DFT results

r2SCAN meta-GGA gives LaAlNb₂O₈ (P2) a cell volume V of 144.7 Å³, a number of formula units Z of 1 and a volume per atom of 12.06 Å³.

r2SCAN meta-GGA predicts that tristrontium aluminate (I4/mmm) has a unit-cell volume of 283.6 Å³, a number of formula units Z of 2 and a volume per atom of 12.89 Å³.

HSE06 hybrid DFT gives Cs₂FeCdC₆N₆ (Fm3̄m) a unit cell volume of 1253 Å³, a number of atoms in the cell of 64 and a volume per atom of 19.57 Å³.

r2SCAN meta-GGA predicts that Hg₂Mg₃S₃Te₂ (R3m) has a volume of the conventional unit cell (hexagonal axes) of 833.7 Å³ and a number of formula units Z of 3.

MACE-MPA-0 (machine-learned potential) gives Ti₂Zn (P6₃/mmc) a unit cell volume (6 atoms) of 97.11 Å³.

HSE06 hybrid DFT gives Ba₂SrRuS₆ (R3̄) (remark: not the ground state; doubtful) a conventional cell volume (hexagonal axes, 30 atoms) of 791.8 Å³.

r2SCAN meta-GGA gives SrCaPtAu (Amm2) a unit cell volume of 207.0 Å³ and a number of atoms in the cell of 8.

r2SCAN meta-GGA gives MgHfSiO₅ (Cc) a cell volume V (Z = 4) of 389.8 Å³.

DFT (PBE) gives ruthenium monosilicide (P6̄m2) a unit-cell volume of 27.14 Å³ and a number of atoms in the cell of 2.

DFT (PBEsol) gives Co6Zn3Si2Ge (Cmmm) a unit cell volume (Z = 2) of 263.9 Å³.

r2SCAN meta-GGA predicts that Sr5As2S2 (Pmc21) has a unit cell volume (Z = 8) of 2181 Å³ and a volume per atom of 30.29 Å³.

r2SCAN+rVV10 predicts that Cs₂AgVSe₄ (Fddd) has a volume of the conventional unit cell of 2118 Å³ and a number of atoms in the cell of 64.